DFT results

Compound & Space group & Functional & Result \\
\hline
Ru$_{3}$OsSi$_{4}$ & Im$\bar{3}$m, no. 229 & PBEsol & cell volume V (16 atoms) 198.8 Å³ \\
Sr$_{3}$LaVO$_{6}$ & C2/c, no. 15 & PBE+U & cell volume V (Z = 4) 675.8 Å³ \\
monoclinic InSe & C2/m & PBE+D3(BJ) & cell volume V (8 atoms) 206.5 Å³; volume per atom 25.81 Å³ \\
silver antimony sulfide (AgSbS$_{2}$) & R3m, no. 160 & PBEsol & cell volume V (hexagonal axes) 273.9 Å³; number of atoms in the cell 12 \\
α-bismuth octaborate & - & r²SCAN & cell volume V 602.5 Å³; number of formula units Z 2 \\
ThRhP & I4$_{1}$md, no. 109 & r²SCAN & cell volume V 238.3 Å³; number of atoms in the cell 12 \\
Zr$_{4}$CO & P2/m, no. 10 & HSEsol & cell volume V (Z = 1) 97.10 Å³ \\
Cu7Ag & P-6m2 & GFN1-xTB (tight binding) & cell volume V 116.8 Å³; number of atoms in the cell 8 \\
LiAl$_{2}$ & Fm$\bar{3}$m, no. 225 & MS2 & cell volume V (Z = 4) 208.6 Å³ \\
Tl$_{2}$SnO$_{3}$ & Pnma, no. 62 & r2SCAN+rVV10 & cell volume V (24 atoms) 498.0 Å³ \\
HgMg$_{3}$S$_{2}$Te$_{2}$ & P3m1, no. 156 & PBEsol & cell volume V 223.8 Å³; number of formula units Z 1 \\
cubic Laves phase YCo2 & Fd-3m & r²SCAN & cell volume V 369.1 Å³; number of formula units Z 8 \\
MoPt2-type VPt$_{2}$ & Immm, no. 71 & PET-OMATPES (a learned potential that was trained on r2SCAN), at its own relaxed structure and not DFT's & cell volume V (6 atoms) 86.58 Å³ \\
cadmium oxide (CdO) & P3m1, no. 156 & HSE06 & cell volume V (Z = 5) 163.3 Å³ \\
Pt2AgCu3 & P4/mmm & PBEsol & cell volume V (Z = 1) 80.88 Å³; volume per atom 13.48 Å³ \\
LiRuF6 & P312 & LDA & cell volume V (Z = 1) 86.43 Å³; volume per atom 10.80 Å³ \\
Hf2TiC3 & P2/m & PBEsol & cell volume V 138.0 Å³; number of formula units Z 2 \\
Fe$_{5}$Sc$_{3}$O$_{12}$ & Ia$\bar{3}$d, no. 230 & r2SCAN+U & cell volume V 1752 Å³; number of atoms in the cell 160; volume per atom 10.95 Å³ \\
YSc$_{2}$Se$_{3}$ & P$\bar{3}$m1, no. 164 & PBEsol & cell volume V (6 atoms) 124.5 Å³ \\
Sc$_{3}$Al$_{4}$Ge$_{2}$ & P$\bar{6}$2m, no. 189 & AM05 & cell volume V (9 atoms) 159.3 Å³ \\
Zn$_{7}$Se$_{2}$S$_{4}$Te & Cm, no. 8 & PBEsol & cell volume V (Z = 2) 593.5 Å³ \\
SiSn & P-3m1 & PET-MAD-S 1.6 (machine-learned potential) & cell volume V 325.5 Å³; number of atoms in the cell 12 \\
ordered Cs$_{0.25}$Rb$_{0.25}$Na$_{0.5}$HO & Cm, no. 8 & SevenNet-0 (machine-learned potential) & cell volume V 426.4 Å³; number of atoms in the cell 24 \\
ordered Cd$_{0.2}$Hg$_{0.2}$Zn$_{0.6}$Te & Cm, no. 8 & Stillinger-Weber (force field) & cell volume V (20 atoms) 609.0 Å³ \\